Compound	Space group	Case	Functional	(0/−1) CTL above the VBM [eV]	(0/−1) CTL below the CBM [eV]
dicalcium stannide	Pnma	substitutional lithium impurity at the calcium site (Li_Ca), on the 4c site with fractional coordinates (0.16, 0.25, 0.57)	DD-RSH-CAM	0.00	0.33